1. LaMn4Ga8 (I4/mmm): DFT (r2SCAN) volume 16.6 Å³/atom
2. TiNi3Ge2 (P6_3/mmc): DFT (r2SCAN) elastic constant (C11) 302 GPa, elastic constant (C12) 169 GPa, elastic constant (C13) 115 GPa, elastic constant (C33) 260 GPa, elastic constant (C44) 60.5 GPa